crystal; space group; case; measured; theory; remark; total (electronic + ionic) dielectric constant
CdInGaSe2Te2; C2; at 3 GPa; -; r2SCAN; -; 10.7
Mg2Cd2SSe3; Amm2, orthorhombic; -; -; PBEsol; -; 8.7
Tl2CS3; C2/c, monoclinic; -; -; r2SCAN and r2SCAN+rVV10; -; 19.5
CaP2N4; Cc, monoclinic; -; -; r2SCAN; -; 11.2
Y2Na2B2TeO10; P21/c, monoclinic; -; -; r2SCAN; -; 9.7
OsSi4As4; P1, triclinic; on the lattice of OsSi4P4; -; PBEsol; -; 19.5
Ti2ZnMgO6; R3, rhombohedral; -; -; r2SCAN; -; 21.3
CaMn2O10P2; Fddd, orthorhombic; -; -; r2SCAN+U and HSE06; -; 23.0
Ca4As2S; I-42d, tetragonal; -; -; r2SCAN; -; 19.4
SnGa2Te; I-42d, tetragonal; -; -; r2SCAN and r2SCAN+rVV10; -; 18.7
SnZnF4; P-1, triclinic; -; -; r2SCAN; -; 29.8
LaMg2NbN4; Pmn21; -; -; r2SCAN; -; 13.7
orthorhombic perovskite ScNdO3; -; -; static permittivity = 27 (perovskite, polycrystal); revPBE; -; 29.7
WO2F2; Pmc21, orthorhombic; -; -; r2SCAN and r2SCAN+rVV10; has imaginary modes; 5.6
SiS2; P3221; at 1.5 GPa; -; r2SCAN; -; 8.3
PbHgCs2S4; C2, monoclinic; -; -; r2SCAN; -; 11.2